DFT results

Task: estimate the r2SCAN result for orthorhombic ZrV$_6$Ga$_6$ (Immm).
Answer: logarithmic volume derivative of the magnetic moment 4.34 and bulk modulus B 113 GPa

Task: estimate the r2SCAN result for tetragonal TiAu$_4$ (I4/m).
Answer: logarithmic volume derivative of the magnetic moment 4.88 and bulk modulus B 157 GPa

Q: What does r2SCAN give for monoclinic Pd$_3$Pt$_7$ (C2/m)?
A: The logarithmic volume derivative of the magnetic moment is 9.03 and the bulk modulus B is 242 GPa.

Task: estimate the r2SCAN result for hexagonal Al$_5$O$_8$ (P6$_3$mc).
Answer: logarithmic volume derivative of the magnetic moment 0.20 and bulk modulus B 201 GPa

Q: What does r2SCAN give for trigonal V$_4$Zn$_2$CN (P$\bar{3}$m1)?
A: The logarithmic volume derivative of the magnetic moment is 7.10 and the bulk modulus B is 170 GPa.

Q: What does r2SCAN give for trigonal SrGaTeO$_6$ (P$\bar{3}$1c)?
A: The logarithmic volume derivative of the magnetic moment is 0.06 and the bulk modulus B is 89.3 GPa.

Task: estimate the r2SCAN result for rhombohedral MnV$_3$Se$_6$ (R3).
Answer: logarithmic volume derivative of the magnetic moment 0.48 and bulk modulus B 79.2 GPa

Q: What does r2SCAN give for rhombohedral Hf$_2$Fe$_3$Co (R$\bar{3}$m)?
A: The logarithmic volume derivative of the magnetic moment is 1.09 and the bulk modulus B is 161 GPa.

Q: What does r2SCAN give for cubic Tb$_6$Mn$_{23}$ (Fm$\bar{3}$m) (remark: 4f moments left out)?
A: The logarithmic volume derivative of the magnetic moment is 0.60 and the bulk modulus B is 66.8 GPa.

Task: estimate the r2SCAN result for Hf4Fe3Zn (P4/mmm).
Answer: logarithmic volume derivative of the magnetic moment 2.90 and bulk modulus B 137 GPa

Q: What does r2SCAN give for monoclinic V$_2$Co$_3$Pt$_4$ (C2/m)?
A: The logarithmic volume derivative of the magnetic moment is 1.81 and the bulk modulus B is 215 GPa.

Task: estimate the r2SCAN result for hexagonal Sc$_6$MnSb$_2$ (P$\bar{6}$2m).
Answer: logarithmic volume derivative of the magnetic moment 1.15 and bulk modulus B 66.4 GPa

Task: estimate the r2SCAN result for hexagonal Ni$_2$TaAl (P6$_3$/mmc).
Answer: logarithmic volume derivative of the magnetic moment 1.12 and bulk modulus B 207 GPa

Q: What does r2SCAN give for tetragonal Ti$_2$VSn (P4/mmm)?
A: The logarithmic volume derivative of the magnetic moment is 3.16 and the bulk modulus B is 110 GPa.

Q: What does r2SCAN give for tetragonal V$_{14}$MoRu (P4/mmm)?
A: The logarithmic volume derivative of the magnetic moment is 12.3 and the bulk modulus B is 195 GPa.

Q: What does r2SCAN give for rhombohedral Ti$_2$FeRhSb$_2$ (R3m)?
A: The logarithmic volume derivative of the magnetic moment is 2.86 and the bulk modulus B is 124 GPa.

Q: What does r2SCAN give for monoclinic AgRu(PO$_4$)$_2$ (C2/m)?
A: The logarithmic volume derivative of the magnetic moment is -0.13 and the bulk modulus B is 33.3 GPa.

Q: What does r2SCAN give for cubic Sc$_{12}$Co$_6$Si (Im$\bar{3}$)?
A: The logarithmic volume derivative of the magnetic moment is 4.64 and the bulk modulus B is 79.9 GPa.

Task: estimate the r2SCAN result for tetragonal GdFe$_4$Al$_8$ (I4/mmm).
Answer: logarithmic volume derivative of the magnetic moment 0.84 and bulk modulus B 117 GPa

Q: What does r2SCAN give for YMn4Ga8 (No. 139)?
A: The logarithmic volume derivative of the magnetic moment is 1.13 and the bulk modulus B is 76.3 GPa.

Task: estimate the r2SCAN result for rhombohedral Mg$_2$CoZn$_3$ (R$\bar{3}$m).
Answer: logarithmic volume derivative of the magnetic moment 2.09 and bulk modulus B 76.7 GPa

Task: estimate the r2SCAN result for tetragonal FeRh$_6$Zn (P4/mmm).
Answer: logarithmic volume derivative of the magnetic moment 1.02 and bulk modulus B 236 GPa

Q: What does r2SCAN give for tetragonal ScHfRh (P4/nmm)?
A: The logarithmic volume derivative of the magnetic moment is 0.95 and the bulk modulus B is 116 GPa.

Task: estimate the r2SCAN+U result for monoclinic ZrV(PO$_4$)$_2$ (C2/m).
Answer: logarithmic volume derivative of the magnetic moment 0.12 and bulk modulus B 83.1 GPa

Task: estimate the r2SCAN result for Y2MnC2 (C2/m).
Answer: logarithmic volume derivative of the magnetic moment 1.32 and bulk modulus B 100 GPa

Q: What does r2SCAN+rVV10 give for rhombohedral Nb$_2$WSe$_4$S$_2$ (R3m)?
A: The logarithmic volume derivative of the magnetic moment is 0.77 and the bulk modulus B is 38.7 GPa.

Q: What does r2SCAN+U give for triclinic Sr$_2$CoPtO$_6$ (P$\bar{1}$)?
A: The logarithmic volume derivative of the magnetic moment is 0.03 and the bulk modulus B is 160 GPa.

Task: estimate the r2SCAN result for YMn2BC (No. 8).
Answer: logarithmic volume derivative of the magnetic moment 2.10 and bulk modulus B 136 GPa

Q: What does r2SCAN give for hexagonal CePtSn (P$\bar{6}$2m)?
A: The logarithmic volume derivative of the magnetic moment is 0.23 and the bulk modulus B is 102 GPa.

Q: What does r2SCAN give for rhombohedral Mn$_2$Pd$_4$InSn (R$\bar{3}$m)?
A: The logarithmic volume derivative of the magnetic moment is 0.24 and the bulk modulus B is 139 GPa.

Task: estimate the r2SCAN result for MnCo3Ga4 (P4/mmm).
Answer: logarithmic volume derivative of the magnetic moment 1.86 and bulk modulus B 146 GPa

Q: What does r2SCAN give for Sc6RhSn2 (P-62m)?
A: The logarithmic volume derivative of the magnetic moment is 0.11 and the bulk modulus B is 78.1 GPa.